UH2Cl2 [R-3m]
functional: r2SCAN+rVV10 shifted to the HSE06 gap
refractive index n (λ → ∞): 2.22
high-frequency dielectric constant: 4.95
refractive index at a wavelength of 589 nm: 2.37
optical anisotropy Δn in the long-wavelength limit: 0.303
birefringence at a wavelength of 589 nm: 0.462
optical absorption edge at 1 μm⁻¹ (direct transitions only): 2.71 eV

C3A [I4/mmm]
functional: r2SCANh
low-frequency dielectric constant: 14.9
lab value: Ca3Al2O6 (Pa-3): static permittivity = 14.5 (ceramic, microwave frequency, sintered at 1425 C)